DFT results

With DFT-PBEsol, we obtain for NaFeS₃ (space group R3̄) ((0001) biaxial strain, ε = +1%) a strain energy of 1.527 meV/atom and an average in-plane stress (σxx + σyy)/2 (tensile > 0) of 1.327 GPa.
Calculations on Y4Ir7Ge6 (space group Im-3m) with DFT-r2SCAN yield a position of the reflectivity dip of 410 nm and a reflectance at the dip minimum of 47 %.
With PET-OMat-S (machine-learned potential), we obtain for CoMo2Si2 (space group C2/m) a volume per atom of 13.4 A^3/atom.
With DFT-r2SCAN, we obtain for Y₅Ag₂Ga₂ (space group Cmce) a ρ × λ (worst axis) of 49.0 ×10⁻¹⁶ Ω m².
Calculations on electrons in Ag2Cu2TiS4 (space group I-42m) with HSE06+SOC yield a thermopower at room temperature for a doping level of 1e+18 cm⁻³ of -618 μV K⁻¹, a thermopower at room temperature for a doping level of 1e+19 cm⁻³ of -420 μV K⁻¹, a thermopower at room temperature for a doping level of 1e+20 cm⁻³ of -229 μV K⁻¹ and a thermopower at room temperature for a doping level of 1e+21 cm⁻³ of -84 μV K⁻¹.
With DFT-r2SCAN, we obtain for Pt₇Ag₄ (space group R3̄m) a G-modulus of 57 GPa and an elastic modulus (E) of 157 GPa.
Calculations on RbWCl₆ (space group C2/c) with r2SCAN+U+rVV10 yield an EFG Vzz (Rb) of -1.27 ×10²¹ V/m², a (Vxx − Vyy)/Vzz at the Rb site of 0.83, an unsigned quadrupole coupling constant (QCC) of Rb of 4.08 MHz, a highest-frequency Rb NQR line of 2.26 MHz, an EFG Vzz (W) of 28.1 ×10²¹ V/m² and a (Vxx − Vyy)/Vzz at the W site of 0.62.
Calculations on RuC₅₃ (space group F4̄3m) with DFT-HSE06 yield a formation energy per atom of 0.23 eV atom⁻¹.
With DFT-r2SCAN, we obtain for Sr3C3H2 (space group Cmcm) an energy above hull (E_hull) of 0.0 meV/atom, an E_coh of 4.47 eV atom⁻¹ and a D_calc of 3.40 g cm⁻³.
Calculations on Ta₃MoCo₂ (space group Fmm2) with DFT-r2SCAN yield a lowest q = 0 optical phonon frequency ν_opt (minus sign if imaginary) of 97.34 cm-1.
With DFT-r2SCAN, we obtain for Ni₂CuAl (space group P4/mmm) a bulk modulus B0 of 189 GPa.
With DFT-r2SCAN, we obtain for VFe₅Si₄ (space group P4/mmm) a volume per atom of 10.5 A^3/atom.
With DFT-r2SCAN, we obtain for a substitutionally disordered alloy of Zr₄.₃₃₃Nb₁.₆₆₇Ni₁₆Ge₇ (space group Fm3̄m) a formation energy per atom of -0.54 eV atom⁻¹.
Calculations on a (010) slab of La₃Co₂Ge₄ (space group C2/m) (8.3 Å thick film) with DFT-PBEsol yield a surface energy σ of 1.41 J/m².
With DFT-r2SCAN, we obtain for ZnAl8 (space group I4/mmm) a mean net atomic charge of Zn from Bader analysis of -0.61 e and a mean net atomic charge of Al from Bader analysis of 0.08 e.
With r2SCAN+rVV10, we obtain for a cubic Si(100)/rhombohedral LaAlO₃(011̄2) stack, fit 3 a shortest interatomic distance across the interface of 1.66 Å.